{"formula": "Au2BeSiS4", "sg": "I-4", "xc": "PBEsol", "volume of the conventional unit cell [Å³]": 293.4, "number of formula units Z": 2}
{"formula": "Cu2LaSrO6", "sg": "Fm-3m", "xc": "r2SCAN", "unit cell volume (40 atoms) [Å³]": 447.6}
{"formula": "Be15FeO16", "sg": "Cm", "xc": "PBE0", "cell volume [Å³]": 456.3, "number of atoms in the cell": 64}
{"formula": "SnGeSe2", "sg": "R-3m", "xc": "MACE-MPA-0 (machine-learned potential)", "volume of the unit cell (hexagonal axes) [Å³]": 300.3, "number of formula units Z": 3}
{"formula": "B1 hafnium carbide", "xc": "SevenNet-l3i5 (machine-learned potential)", "unit cell volume (Z = 4) [Å³]": 100.6}
{"formula": "SnPt7Sb2", "sg": "I4/mmm", "xc": "r2SCAN", "cell volume V (Z = 2) [Å³]": 362.4}
{"formula": "MnBe2I6", "sg": "Ibam", "xc": "r2SCAN+U", "unit cell volume (Z = 4) [Å³]": 1427}
{"formula": "Cr11Au3O18", "sg": "P-1", "xc": "r2SCAN+U", "volume of the conventional unit cell [Å³]": 678.4, "number of atoms in the cell": 64}
{"formula": "Ta2TiB6", "sg": "P6/mmm", "xc": "SCAN", "volume of the conventional unit cell [Å³]": 79.55, "number of formula units Z": 1, "volume per atom [Å³]": 8.838}
{"formula": "InMg3Sr2", "sg": "R-3m", "xc": "r2SCAN", "conventional cell volume (hexagonal axes) [Å³]": 542.0, "number of formula units Z": 3}
{"formula": "GaPu", "sg": "P4/mmm", "xc": "PBEsol", "remark": "not the ground state", "volume of the conventional unit cell (2 atoms) [Å³]": 39.53, "volume per atom [Å³]": 19.77}
{"formula": "B2 HfRu", "sg": "Pm-3m", "xc": "BEEF-vdW", "unit-cell volume [Å³]": 34.36, "number of atoms in the cell": 2}
{"formula": "ZnHgS2", "sg": "P3m1", "xc": "SevenNet-l3i5+D3(BJ) (machine-learned potential)", "volume of the unit cell [Å³]": 90.43, "number of formula units Z": 1}
{"formula": "V2TaSe4S2", "sg": "P3m1", "xc": "r2SCAN+rVV10", "cell volume V (9 atoms) [Å³]": 187.4, "volume per atom [Å³]": 20.82}
{"formula": "Au3Pd", "sg": "P-6m2", "xc": "LDA", "cell volume [Å³]": 64.26, "number of atoms in the cell": 4}
{"formula": "GaInSeS", "sg": "Ima2", "xc": "r2SCAN", "unit-cell volume [Å³]": 396.9, "number of atoms in the cell": 16, "volume per atom [Å³]": 24.80}